First-principles data

Compound	Space group	Method	Result
tetragonal CaPtSi2Zn4	No. 123	r2SCAN meta-GGA	unit cell volume 140.9 Å³; number of atoms in the cell 8; volume per atom 17.61 Å³
cubic CrFe4Rh	No. 216	r2SCAN meta-GGA	unit cell volume (24 atoms) 312.4 Å³; volume per atom 13.02 Å³
half-Heusler ScNiBi	F-43m	r2SCAN meta-GGA	unit cell volume 240.1 Å³; number of formula units Z 4; volume per atom 20.01 Å³
Zr3InN	Pmmm	r2SCAN meta-GGA	conventional cell volume (5 atoms) 93.70 Å³
BeZn2Se2Te	P3m1	HSE06 hybrid DFT	unit cell volume 137.2 Å³; number of formula units Z 1
tetragonal CaSb4TeY4	No. 87	r2SCAN meta-GGA	conventional cell volume (20 atoms) 608.6 Å³
ZnIn5Ga4	C2/m	GGA-PBEsol	unit cell volume 434.4 Å³; number of formula units Z 2; volume per atom 21.72 Å³
orthorhombic Al3Sc2	No. 43	r2SCAN meta-GGA	cell volume 768.0 Å³; number of atoms in the cell 40